DFT results

[r2SCAN+rVV10] C7H17Br2MnNO4 (P21): electrons per atom (filled shells, N 2p) = 3.4, band centre from the valence band top (filled shells, N 2p) = -8.35 eV, electrons per atom (filled shells, H 1s) = 0.6, band centre from the valence band top (filled shells, H 1s) = -6.10 eV, electrons per atom (filled shells, Mn 3d) = 5.2, band centre from the valence band top (filled shells, Mn 3d) = -1.74 eV
[r2SCAN] BaLa2Fe (R3m, no. 160): energy of formation = 0.35 eV/atom
[PBEsol] Lu2SbBi (R-3m): bulk modulus = 64 GPa
[PBEsol+DMFT at 600 K with no U on the anions, paramagnetic, at long wavelengths] FePO4 (Imma, no. 74), double counting: following, bands: pbesol, kelvin: 600, wavelength: 633: long-wave refractive index by DMFT = 1.69; vs lab value: FePO4 (heterosite, Pnma): refractive index = 1.89 (at 589 nm, middle principal value, natural mineral, may contain Mn)
[PBEsol] Li2InGaSe4 (I-42m, no. 121) (remark: doubtful): hole mass (harmonic mean over directions) = 0.413 m_e
[r2SCAN] LaY2Pt9 (R-3m): states at the Fermi level per eV per atom of its element (La 5d) = 0.52, states at the Fermi level per eV per atom of its element (La 4f) = 0.088, states at the Fermi level per eV per atom of its element (Y 4d) = 0.51, states at the Fermi level per eV per atom of its element (Pt 5d) = 0.60
[LDA] Au3GaAl2 (P21/m, no. 11), neutral Ga self-interstitial, simulation box of 24 atoms: density of states within about 0.4 eV of the Fermi level = 0.238 states/eV per atom
[RPA@PBEsol] FeSe (P63/mmc, no. 194) (remark: doubtful: it includes the strain energy of another functional's geometry): energy of formation = -0.13 eV/atom; vs lab value: formation enthalpy = -75 kJ/mol, or -0.39 eV/atom (NiAs type, 298 K)